DFT results

compound & symmetry & theory & result \\
\hline
Sc$_2$Au$_4$Zn$_3$ & #12 & r²SCAN & bare conduction-electron plasma energy E$_p$ 4.51 eV; minimum unscreened plasma energy over polarizations 4.09 eV; lowest-energy plasmon 11.68 eV; Q$_{LSP}$ (−ε′/ε″) at 633 nm 0.57; solar-weighted absorptance of an optically thick sample 35 %; visible transmittance T$_{vis}$ at a film thickness of 10 nm 32 % \\
Ca2CuIrN2 & Pmmm & r²SCAN & bare conduction-electron plasma energy E$_p$ 4.32 eV; minimum unscreened plasma energy over polarizations 0.39 eV; lowest-energy plasmon 9.00 eV; solar-weighted absorptance of an optically thick sample 52 %; hyperbolic bandwidth 1.98 eV \\
ScZnGe$_2$ & #139 & r²SCAN & bare conduction-electron plasma energy E$_p$ 5.18 eV; minimum unscreened plasma energy over polarizations 4.44 eV; lowest-energy plasmon 16.08 eV; solar-weighted absorptance of an optically thick sample 37 %; visible transmittance T$_{vis}$ at a film thickness of 10 nm 17 %; hyperbolic bandwidth 0.00 eV \\
CrMn$_2$Ir & #123 & r²SCAN & bare conduction-electron plasma energy E$_p$ 4.24 eV; minimum unscreened plasma energy over polarizations 3.62 eV; lowest-energy plasmon 19.15 eV; solar-weighted absorptance of an optically thick sample 46 %; visible transmittance T$_{vis}$ at a film thickness of 10 nm 20 %; hyperbolic bandwidth 0.00 eV \\
Sc2MgIr5B2 & P4/mbm & r²SCAN & bare conduction-electron plasma energy E$_p$ 3.40 eV; minimum unscreened plasma energy over polarizations 2.83 eV; lowest-energy plasmon 22.48 eV; solar-weighted absorptance of an optically thick sample 49 %; visible transmittance T$_{vis}$ at a film thickness of 10 nm 19 %; hyperbolic bandwidth 0.00 eV \\
Ba$_4$AuSe$_3$ & #221 & r2SCAN+rVV10 & bare conduction-electron plasma energy E$_p$ 1.87 eV; lowest-energy plasmon 0.89 eV; width Δ(ħω) of the transparency band above the plasmon 1.83 eV; solar-weighted absorptance of an optically thick sample 79 %; visible transmittance T$_{vis}$ at a film thickness of 10 nm 88 %; average interband dielectric loss factor ε″ over the 800–2500 nm band 0.11 \\
La3Mg7Ga4 & C2/m & r²SCAN & bare conduction-electron plasma energy E$_p$ 2.50 eV; minimum unscreened plasma energy over polarizations 2.07 eV; lowest-energy plasmon 12.12 eV; Q$_{LSP}$ (−ε′/ε″) at 633 nm 0.19; solar-weighted absorptance of an optically thick sample 39 %; visible transmittance T$_{vis}$ at a film thickness of 10 nm 23 % \\
K$_4$Sb$_3$ & #63 & r2SCAN+rVV10 & bare conduction-electron plasma energy E$_p$ 1.33 eV; minimum unscreened plasma energy over polarizations 0.35 eV; lowest-energy plasmon 1.13 eV; interband absorption edge 0.81 eV; width Δ(ħω) of the transparency band above the plasmon 0.00 eV; solar-weighted absorptance of an optically thick sample 74 % \\